Compound; Space group; System; Functional; Remark; E_f(q = +1, EF = E_VBM) [eV]; E_f(q = -1, EF = E_VBM) [eV]
HgBeTe2; I-42d; Sm on Hg's site, in the growth that favours it most; r²SCAN+rVV10 with HSE06 band edges; further charges may be stable; 1.08; 3.53